Within LDA, SnO2 (space group C2/m, #12) is found to have a unit cell volume (18 atoms) of 249.1 Å³. Within PET-MAD-S 1.6 (machine-learned potential), Si4CSn3 (space group Cm, #8) is found to have a unit cell volume of 359.9 Å³, a number of atoms in the cell of 16 and a volume per atom of 22.49 Å³. Within r²SCAN, Pb2HfTiO6 (space group I4mm, #107) is found to have a unit cell volume of 267.5 Å³ and a number of formula units Z of 2. Within r²SCAN+rVV10, C7H6NNaO3S2 (space group P212121, #19) is found to have a unit cell volume of 895.2 Å³ and a number of atoms in the cell of 80.